formula  symmetry  functional  result
AuPd2Y3  P2_1/m  r²SCAN  cell volume V (Z = 2) 274.0 Å³
La3Ga5SiO14  P3  r²SCAN  cell volume V 294.9 Å³; number of formula units Z 1